Computed values

* NiPdAg₂O₄ [P2/m], biaxial ε∥ = +2%, (001) plane: PBEsol lowest zone-centre optic mode frequency (negative when imaginary) 38.48 cm⁻¹
* ordered Sc₀.₇₅Al₀.₂₅N [Pm3̄m], under 4 GPa pressure: r2SCAN lowest zone-centre optic mode frequency (negative when imaginary) -95.74 cm⁻¹
* Tl2SnPbBr6 [R3]: PBEsol lowest zone-centre optic mode frequency (negative when imaginary) 28.31 cm⁻¹, direction-averaged optical dielectric constant 5.440, orientationally averaged refractive index in the long-wavelength limit 2.333
* HfTiSn₂C₄ [P3m1]: r2SCAN lowest zone-centre optic mode frequency (negative when imaginary) 65.28 cm⁻¹
* Cd3ZnSTe3 [R3m]: PBEsol lowest zone-centre optic mode frequency (negative when imaginary) 24.41 cm⁻¹
* VMnGa [I4mm]: PET-OMat-S (machine-learned potential) lowest zone-centre optic mode frequency (negative when imaginary) 182.0 cm⁻¹
* In₅N₃P₂ [R3̄m]: PBEsol lowest zone-centre optic mode frequency (negative when imaginary) 60.45 cm⁻¹
* α-TiPd, ε_biax = +2.4% in the (100) plane, all other strains zero: LDA lowest zone-centre optic mode frequency (negative when imaginary) 69.83 cm⁻¹
* Cd₃ZnS₂Te₂ [P3m1], under 6 GPa pressure: HSE06 lowest zone-centre optic mode frequency (negative when imaginary) 15.75 cm⁻¹
* Na2AuPO4 [I-42m]: r2SCAN lowest zone-centre optic mode frequency (negative when imaginary) -89.05 cm⁻¹, direction-averaged optical dielectric constant 3.385, orientationally averaged refractive index in the long-wavelength limit 1.840
* SrGaTaS5 [C2/c]: PBEsol lowest zone-centre optic mode frequency (negative when imaginary) -121.7 cm⁻¹
* MgPt₅P [P4/mmm]: HSE06 lowest zone-centre optic mode frequency (negative when imaginary) 69.62 cm⁻¹
* In3Al2As3Sb2 [R3m], -1.5% biaxial strain in the (10-10) plane: PBEsol lowest zone-centre optic mode frequency (negative when imaginary) 25.93 cm⁻¹
* scheelite-type SrWO₄: PBEsol lowest zone-centre optic mode frequency (negative when imaginary) 68.91 cm⁻¹, direction-averaged optical dielectric constant 3.625, orientationally averaged refractive index in the long-wavelength limit 1.904, birefringence Δn (ne − no) 0.015; vs experimental value: refractive index 1.8618 (at 589 nm, in the basal plane)
* KCdSb [P6₃/mmc]: PBEsol lowest zone-centre optic mode frequency (negative when imaginary) 27.24 cm⁻¹
* Pd₃AuSn₆ [R3̄m]: PET-OMat-S (machine-learned potential) lowest zone-centre optic mode frequency (negative when imaginary) 33.03 cm⁻¹
* ScIn₂GaN₄ [Pmm2]: SevenNet-0 (machine-learned potential) lowest zone-centre optic mode frequency (negative when imaginary) -145.2 cm⁻¹
* KNa₂LaI₆ [R3], biaxial ε∥ = +1%, (0001) plane: r2SCAN lowest zone-centre optic mode frequency (negative when imaginary) 31.80 cm⁻¹, direction-averaged optical dielectric constant 3.210, orientationally averaged refractive index in the long-wavelength limit 1.792, birefringence Δn (ne − no) 0.000
* Mg₂SiSe₄ [Fd3̄m], under 1.5 GPa pressure: r2SCAN lowest zone-centre optic mode frequency (negative when imaginary) 75.74 cm⁻¹
* MgTiCdGa [Pmmm]: PET-OMat-S (machine-learned potential) lowest zone-centre optic mode frequency (negative when imaginary) 109.9 cm⁻¹
* TiPtPd₂ [P4/mmm], at the lattice parameters of HfPtPd₂: LDA lowest zone-centre optic mode frequency (negative when imaginary) 99.76 cm⁻¹
* BaCu2Al3 [P6/mmm]: PET-OMAD-S (machine-learned potential) lowest zone-centre optic mode frequency (negative when imaginary) 102.1 cm⁻¹
* Ba₂SrSc [Pmmm]: LDA lowest zone-centre optic mode frequency (negative when imaginary) 36.56 cm⁻¹
* CO₂ phase III, under 4 GPa pressure: BEEF-vdW lowest zone-centre optic mode frequency (negative when imaginary) 83.69 cm⁻¹
* SrIn₅ [P6/mmm]: PET-MAD-S 1.6 (machine-learned potential) lowest zone-centre optic mode frequency (negative when imaginary) 45.55 cm⁻¹
* CuGaS₂ [P4̄m2], at the lattice parameters of CuGaSe₂: PET-OMAD-S+D3(BJ) (machine-learned potential) lowest zone-centre optic mode frequency (negative when imaginary) 85.04 cm⁻¹
* Cu4Ni2Sn3Sb3 [R32], +3% biaxial strain in the (11-20) plane: r2SCAN lowest zone-centre optic mode frequency (negative when imaginary) 73.50 cm⁻¹
* La4Sb2S3 [P-3m1]: rVV10 lowest zone-centre optic mode frequency (negative when imaginary) 28.18 cm⁻¹
* SrGaB₂O₆ [R3̄], ε_biax = +1% in the (0001) plane, all other strains zero: PBEsol lowest zone-centre optic mode frequency (negative when imaginary) 119.6 cm⁻¹
* TiMnGa [I4mm]: PET-OMat-S (machine-learned potential) lowest zone-centre optic mode frequency (negative when imaginary) 191.3 cm⁻¹
* CaScSeS [R3m]: PET-MAD-S 1.6 (machine-learned potential) lowest zone-centre optic mode frequency (negative when imaginary) 172.1 cm⁻¹
* GaAl₂B₂As₅ [Imm2]: r2SCAN lowest zone-centre optic mode frequency (negative when imaginary) 72.57 cm⁻¹, average κL at 300 K 32.66 W/m-K, average κL at 300 K (isotopically pure) 33.58 W/m-K